Computed values

copper(II) ultraphosphate [P1̄, triclinic] | r²SCAN+U | mean Bader basin volume (Cu): 9.1 Å³ | mean Bader basin volume (P): 2.9 Å³ | mean Bader basin volume (O): 16.0 Å³
SrAu2S2 [I41/amd], interstitial S, in the growth that favours it most | r²SCAN+rVV10 with HSE06 band edges (remark: further charges may be stable) | formation energy with Fermi level in mid gap: 1.27 eV
Y3RuGa [Fmmm] | r2SCAN | shear modulus: 22.6 GPa | Young's modulus: 60.8 GPa | Poisson ratio: 0.35 | density: 6.10 g/cm³ | hydrostatic bulk modulus: 65.9 GPa | universal anisotropy index: 3.4
RuPb₂O₅ [I4mm, tetragonal] | r²SCAN+rVV10 | hole mass (in the ab plane): 3.2 m_e | hole mass (along c): 7.6 m_e
LiCa2CuSeS2 [R3m] | HSE06 | calculated band gap: 2.98 eV
Ta3GaB2 [P63/mmc] | r2SCAN | reflectance (450 nm): 47 % | reflectance (550 nm): 50 % | reflectance (633 nm): 53 % | reflectance (650 nm): 54 %
PtIr₂Hf [P4/mmm, tetragonal] | r2SCAN | field gradient's asymmetry (Hf): 0.00
SrCaGe(100) [Pnma] covered by Ta₃B₂(110) [P4/mbm] | r²SCAN+rVV10 | shortest distance across: 2.74 Å | interface dipole: 2.48 eV
BaSrRhO4 [I4mm] | r2SCAN | volume: 14.4 Å³/atom
AgCu₇ [Pmmm, orthorhombic] | r2SCAN | plasma energy (a): 8.6 eV | plasma energy (b): 8.9 eV | plasma energy (c): 8.3 eV
Cs6SrBr8 [R-3] | r²SCAN+rVV10 | gap slope with pressure: 123 meV/GPa | calculated gap slope with log volume: -1.86 eV | calculated least direct gap slope with log volume: -2.06 eV | hydrostatic bulk modulus: 15.1 GPa
VCeKS₄ [P2₁/m, monoclinic] | r²SCAN+rVV10 | formation energy: -1.64 eV/atom
CaSO₄(100) [Cmcm] covered by CuI(101̄0) [P6₃mc] | r²SCAN+rVV10 | work of separation: 0.16 J/m² | shortest distance across: 2.11 Å | interface dipole: 0.31 eV
PdPtCo₂ [Pmmm, orthorhombic] | HSE06 | net magnetic moment: 1.26 μB/atom
Nb₆TaTi [Amm2, orthorhombic] | SevenNet-0 (machine-learned potential) | formation energy: 0.00 eV/atom
PtCuF₆ [Cc, monoclinic] | HSE06 | calculated least direct gap: 3.63 eV | calculated band gap with spin-orbit coupling: 3.60 eV